Calculated properties

| compound | space group | case | method | DOS near EF (about ±0.2 eV) [states/eV per atom] |
|---|---|---|---|---|
| ordered TiSi0.5Ge0.5 | C2/m | (010)-oriented surface, 9.1 Å film | r²SCAN | 0.817 |